IrAuZn₂ [Cmmm] by DFT (r2SCAN) -> shear elastic modulus 61.6 GPa, modulus of elasticity in tension 166 GPa, Poisson ratio 0.35, density ρ 14.9 g/cc, inverse volume compressibility 183 GPa, universal anisotropy index A^U 1.8
Ta₅CrMn₄ [P4/mmm] by DFT (r2SCAN) -> shear elastic modulus 121 GPa, modulus of elasticity in tension 310 GPa, Poisson ratio 0.29, density ρ 13.7 g/cc, inverse volume compressibility 242 GPa, universal anisotropy index A^U 0.37
CaCoP2O7 [P-1] by r²SCAN+U -> shear elastic modulus 41.7 GPa, modulus of elasticity in tension 106 GPa, Poisson ratio 0.27, density ρ 3.60 g/cc, inverse volume compressibility 70.4 GPa, universal anisotropy index A^U 1.9
Cs₂AuHg [Amm2] by DFT (r2SCAN) -> shear elastic modulus 6 GPa, modulus of elasticity in tension 14 GPa